Q: What does r2SCAN+U give for OsPaCo2O8 (space group Cmmm)?
A: The per-atom electron population of the occupied Os(5d) states is 4.9, the occupied Os 5d band center relative to the valence band maximum is -5.89 eV, the per-atom electron population of the occupied O(2p) states is 4.8 and the occupied O 2p band center relative to the valence band maximum is -3.81 eV.

Task: estimate the r2SCAN meta-GGA result for FePS (space group P21/c).
Answer: per-atom electron population of the occupied Fe(3d) states 7.0, occupied Fe 3d band center relative to the valence band maximum -1.59 eV, per-atom electron population of the occupied P(3p) states 3.4, occupied P 3p band center relative to the valence band maximum -3.64 eV, per-atom electron population of the occupied S(3p) states 4.3 and occupied S 3p band center relative to the valence band maximum -4.89 eV

Q: What does r2SCAN meta-GGA give for InFeV6 (space group Pm-3)?
A: The per-atom electron population of the occupied V(3d) states is 4.0, the normalized first moment of the occupied V 3d projected density of states about E_F is -1.63 eV, the per-atom electron population of the occupied Fe(3d) states is 6.7, the normalized first moment of the occupied Fe 3d projected density of states about E_F is -2.63 eV, the per-atom electron population of the occupied In(5s) states is 1.2 and the normalized first moment of the occupied In 5s projected density of states about E_F is -7.03 eV.

Task: estimate the r2SCAN meta-GGA result for RhW3B3 (space group Cmcm).
Answer: per-atom electron population of the occupied W(5d) states 4.9, normalized first moment of the occupied W 5d projected density of states about E_F -3.81 eV, per-atom electron population of the occupied Rh(4d) states 8.1, normalized first moment of the occupied Rh 4d projected density of states about E_F -3.99 eV, per-atom electron population of the occupied B(2p) states 2.5 and normalized first moment of the occupied B 2p projected density of states about E_F -5.53 eV

Task: estimate the r2SCAN meta-GGA result for Cs2TlRhF6 (space group Fm-3m).
Answer: per-atom electron population of the occupied Rh(4d) states 7.1, occupied Rh 4d band center relative to the valence band maximum -1.64 eV, per-atom electron population of the occupied F(2p) states 5.6 and occupied F 2p band center relative to the valence band maximum -4.01 eV

Q: What does r2SCAN+rVV10 give for La3AuN (space group Cmcm)?
A: The per-atom electron population of the occupied N(2p) states is 3.9 and the normalized first moment of the occupied N 2p projected density of states about E_F is -3.01 eV.

Q: What does r2SCAN+rVV10 give for C12H14N6O (space group Cc)?
A: The per-atom electron population of the occupied N(2p) states is 3.2 and the occupied N 2p band center relative to the valence band maximum is -4.13 eV.

Task: estimate the r2SCAN+rVV10 result for Sr2IrP (space group Amm2).
Answer: per-atom electron population of the occupied Ir(5d) states 8.6, normalized first moment of the occupied Ir 5d projected density of states about E_F -2.47 eV, per-atom electron population of the occupied P(3p) states 4.3 and normalized first moment of the occupied P 3p projected density of states about E_F -3.64 eV

Q: What does r2SCAN meta-GGA give for InRu5Nb4 (space group P4/mmm)?
A: The per-atom electron population of the occupied In(5p) states is 2.1 and the normalized first moment of the occupied In 5p projected density of states about E_F is -4.16 eV.

Q: What does r2SCAN+rVV10 give for C3H10ClNO3 (space group P2_12_12_1)?
A: The per-atom electron population of the occupied C(2p) states is 2.6, the occupied C 2p band center relative to the valence band maximum is -4.43 eV, the per-atom electron population of the occupied H(1s) states is 0.5, the occupied H 1s band center relative to the valence band maximum is -5.37 eV, the per-atom electron population of the occupied O(2p) states is 4.8 and the occupied O 2p band center relative to the valence band maximum is -3.40 eV.

Task: estimate the r2SCAN meta-GGA result for ordered Zr0.2Ti0.8 (space group I4/m).
Answer: per-atom electron population of the occupied Zr(4d) states 3.5, normalized first moment of the occupied Zr 4d projected density of states about E_F -1.45 eV, per-atom electron population of the occupied Ti(3d) states 2.9 and normalized first moment of the occupied Ti 3d projected density of states about E_F -1.18 eV

Q: What does r2SCAN+rVV10 give for C16H13NO3 (space group P2_1)?
A: The per-atom electron population of the occupied C(2p) states is 2.7, the occupied C 2p band center relative to the valence band maximum is -5.22 eV, the per-atom electron population of the occupied H(1s) states is 0.7, the occupied H 1s band center relative to the valence band maximum is -5.92 eV, the per-atom electron population of the occupied O(2p) states is 4.5 and the occupied O 2p band center relative to the valence band maximum is -4.10 eV.